- orthorhombic Bi2 Ti1 in Fddd: r2SCAN theoretical band gap 0.00 eV